Calculated properties

Formula	Symmetry	Method	Remark	Result
orthorhombic RbZnI3	Cmc2_1, orthorhombic	hybrid DFT (HSE06)	-	cell volume 961.5 Å³; number of formula units Z 4
NbCo	Pm-3m	MACE-MPA-0 (machine-learned potential)	-	cell volume (Z = 1) 29.26 Å³
monoclinic MoSSe	Cm, monoclinic	GFN1-xTB (tight binding)	doubtful: it relaxed to a cell whose proportions differ from the given one's by over 8%	cell volume (Z = 6) 339.0 Å³
rhombohedral Zn3Al2Te6	R3, rhombohedral	DFT (r2SCAN)	-	cell volume (hexagonal axes, Z = 3) 1003 Å³
hexagonal LaPdSb	P6_3/mmc, hexagonal	PET-MAD-S 1.6 (machine-learned potential)	-	cell volume (12 atoms) 307.0 Å³; volume per atom 25.59 Å³
trigonal V2MoCo9	P-3m1, trigonal	SevenNet-l3i5 (machine-learned potential)	-	cell volume 133.4 Å³; number of formula units Z 1; volume per atom 11.12 Å³
monoclinic ordered ZnS0.5Se0.5	Cm, monoclinic	DFT (r2SCAN)	-	cell volume (24 atoms) 506.9 Å³
TiPtPdAu	I-4m2	DFT (r2SCAN)	-	cell volume (Z = 2) 124.3 Å³; volume per atom 15.54 Å³
tetragonal Ba2CoCuN	P4/mmm, tetragonal	DFT (PBEsol)	-	cell volume (5 atoms) 109.7 Å³
monoclinic Pt2AuAg	C2/m, monoclinic	EAM (force field)	-	cell volume 124.6 Å³; number of atoms in the cell 8
trigonal HfSeTe	P3m1, trigonal	rVV10	-	cell volume (3 atoms) 85.70 Å³
monoclinic Li2Sc3Zr5N9	Pm, monoclinic	DFT (r2SCAN)	-	cell volume (Z = 2) 430.9 Å³
orthorhombic Zr4V4Ge3Si	Pmmn, orthorhombic	DFT (r2SCAN)	-	cell volume (24 atoms) 403.2 Å³
orthorhombic ThSn2	Cmcm, orthorhombic	DFT (r2SCAN)	-	cell volume (Z = 4) 343.2 Å³
trigonal CoAl5	P-3m1, trigonal	DFT (PBEsol)	-	cell volume (Z = 1) 88.38 Å³
HfTi2N	Cmmm	DFT (r2SCAN)	-	cell volume (8 atoms) 118.4 Å³
trigonal As2AlB3N6	P3m1, trigonal	GFN1-xTB (tight binding)	-	cell volume (12 atoms) 130.2 Å³
BaW2P2	P-6m2	DFT (r2SCAN)	-	cell volume (Z = 3) 376.5 Å³
NbWMo2S8	P-6m2	GFN1-xTB (tight binding)	-	cell volume (Z = 1) 205.9 Å³; volume per atom 17.16 Å³
orthorhombic KAgHfS3	Cmcm, orthorhombic	PET-OMat-S (machine-learned potential)	-	cell volume 559.7 Å³; number of formula units Z 4
rhombohedral Ta3Mo2	R-3m, rhombohedral	hybrid DFT (HSE06)	-	cell volume (hexagonal axes, 15 atoms) 252.5 Å³
orthorhombic Ca6Mg3AgAu2	Cmmm, orthorhombic	AM05	-	cell volume (24 atoms) 642.3 Å³
rhombohedral Au	R-3m, rhombohedral	AM05	-	cell volume (hexagonal axes, 9 atoms) 152.6 Å³; volume per atom 16.95 Å³
rhombohedral SbAs2P	R3m, rhombohedral	r²SCAN+rVV10	-	cell volume (hexagonal axes) 270.7 Å³; number of formula units Z 3
orthorhombic ordered SnSe0.5Te0.5	Pmc2_1, orthorhombic	PET-MAD-S 1.6 (machine-learned potential)	-	cell volume (8 atoms) 248.7 Å³
monoclinic In3GaAl2N6	Cm, monoclinic	AM05	-	cell volume 317.5 Å³; number of formula units Z 2; volume per atom 13.23 Å³
monoclinic ZrPt3Ge2Si2	Pm, monoclinic	DFT (PBEsol)	-	cell volume 131.7 Å³; number of formula units Z 1
Mg3Cu2In	P4/mmm	r²SCAN+SOC	-	cell volume 106.2 Å³; number of atoms in the cell 6
cubic V6NiGe	Pm-3, cubic	DFT (PBEsol)	-	cell volume (Z = 1) 101.1 Å³
rhombohedral Mg2Pt3O8	R-3m, rhombohedral	SevenNet-l3i5 (machine-learned potential)	-	cell volume (hexagonal axes, 39 atoms) 474.2 Å³; volume per atom 12.16 Å³
monoclinic K4Si2As3P	Cm, monoclinic	DFT (PBEsol)	-	cell volume 566.9 Å³; number of atoms in the cell 20; volume per atom 28.34 Å³
Zn4SiN4	Pbca	DFT (r2SCAN)	-	cell volume (Z = 8) 829.4 Å³